DFT results

Co₂GaGe (No. 225); PET-OMat-S (machine-learned potential); ΔHf: -0.16 eV/atom
RbFeF6 (R-3m); PBEsol; ΔHf: -2.13 eV/atom
AsIn₂Y₅ (No. 140); r2SCAN; ΔHf: -0.67 eV/atom
Mg16GaAl12 (R3m); r2SCAN; ΔHf: -0.01 eV/atom
BrCdCl₅Fr₂Mn (No. 8); r2SCAN; ΔHf: -1.82 eV/atom
ScY₂Zn₂ (No. 127); r2SCAN; ΔHf: -0.27 eV/atom
ordered LaGe₀.₅Si₀.₅ (No. 38); r2SCAN; ΔHf: -0.87 eV/atom
V2Mo5 (C2/m); r2SCAN; ΔHf: -0.12 eV/atom